compound, space group, method, result
Sc2TiSe4, Cmmm, PBEsol, electronic density of states near the Fermi level (within about 0.2 eV) 0.616 states/eV per atom; spin polarization ratio near the Fermi energy 34.53 %; G_VRH 43.40 GPa; VRH Young's modulus 107.4 GPa; maximum site-projected spin moment 0.570 μ_B; polycrystalline Poisson's ratio ν (Hill average) 0.238
Ba3 Se1 Te2, P3̄m1, r²SCAN+rVV10, phonon cutoff frequency 155 1/cm; maximum ω_LO(Γ) 155 1/cm; centroid of the phonon DOS 87 1/cm; θ_D (from mean phonon frequency) 167 K; width of the largest phonon bandgap 0 1/cm; vibrational zero-point energy 16.2 meV/atom